compound & space group & method & result \\
\hline
scandium beryllium carbide (ScBeC) & No. 194 & DFT-PBE & unit-cell volume 61.14 Å³; number of formula units Z 2 \\
stannite-type copper cadmium tin selenide & - & DFT-PBEsol & unit cell volume 385.3 Å³; number of atoms in the cell 16; volume per atom 24.08 Å³ \\
strontium hafnium titanium oxide (Sr$_2$HfTiO$_6$) & No. 87 & DFT (LDA) & unit cell volume (20 atoms) 245.7 Å³ \\
GaAlN2 & R3m & DFT-PBEsol & volume of the conventional unit cell (hexagonal axes) 262.2 Å³; number of formula units Z 6 \\
Mn3FeGe3 & C2/m & DFT (r2SCAN) & unit-cell volume 2092 Å³; number of formula units Z 20; volume per atom 14.94 Å³ \\
copper beryllium gallium selenide (CuBeGaSe$_3$) & No. 122 & r²SCAN+rVV10 & unit cell volume 958.1 Å³; number of formula units Z 8; volume per atom 19.96 Å³ \\
Pb$_6$S$_3$Se$_2$Te & No. 12 & PET-MAD-S 1.6 (machine-learned potential) & cell volume V (Z = 2) 702.5 Å³ \\
tantalum molybdenum carbide (Ta$_2$Mo$_2$C$_3$) & No. 12 & DFT-PBEsol & unit cell volume (14 atoms) 164.1 Å³ \\
zirconium hafnium nitride (ZrHfN$_2$) & No. 123 & DFT-PBEsol & volume of the unit cell 46.24 Å³; number of atoms in the cell 4 \\
calcium gold gallium oxide (CaAuGaO$_4$) & No. 14 & DFT (r2SCAN) & cell volume 348.3 Å³; number of atoms in the cell 28 \\
trigonal strontium digermanide & - & r²SCAN+rVV10 & cell volume 75.00 Å³; number of atoms in the cell 3 \\
lithium indium gallium selenide (Li$_2$InGaSe$_4$) & No. 82 & optB88-vdW & cell volume 406.0 Å³; number of atoms in the cell 16 \\
Fe-Ni-Zn-Al compound FeNi$_3$ZnAl$_3$ & No. 99 & DFT-PBE & unit cell volume (8 atoms) 96.14 Å³; volume per atom 12.02 Å³ \\
Li4AsH & I41/a & PBE+D3(BJ) & conventional cell volume (Z = 4) 339.2 Å³ \\
strontium calcium cadmium oxide (SrCaCd$_4$O$_6$) & No. 5 & DFT-PBEsol & cell volume 325.8 Å³; number of atoms in the cell 24; volume per atom 13.57 Å³ \\
Ba3SiO4Te & P3m1 & DFT-PBE & cell volume V (9 atoms) 218.4 Å³; volume per atom 24.27 Å³ \\
CdCu$_2$S$_3$SeSi & No. 8 & r²SCAN+rVV10 & volume of the conventional unit cell (Z = 2) 313.4 Å³ \\
lutetium orthoniobate & No. 12 & DFT-PBEsol & volume of the unit cell (Z = 4) 351.5 Å³; volume per atom 14.65 Å³ \\
Nb-Co-In compound Nb$_2$Co$_2$In & No. 127 & DFT-PBEsol & cell volume V 148.7 Å³; number of formula units Z 2; volume per atom 14.87 Å³ \\
lanthanum scandium aluminum oxide (LaScAl$_2$O$_6$) & No. 125 & DFT-PBEsol & cell volume V (Z = 2) 202.6 Å³ \\
As$_3$Sb & No. 6 & DFT-PBEsol & unit cell volume 93.19 Å³; number of formula units Z 1 \\
Cu-Zn-Al-Bi compound CuZnAlBi$_2$ & No. 47 & DFT (r2SCAN) & cell volume (5 atoms) 115.9 Å³ \\
Pt3S2Se4 & C2/m & PBE+D3(BJ) & volume of the unit cell 341.4 Å³; number of formula units Z 2; volume per atom 18.97 Å³ \\
potassium silver aluminum fluoride (KAg$_2$AlF$_6$) & No. 225 & hybrid DFT (HSE06) & volume of the unit cell (40 atoms) 610.1 Å³ \\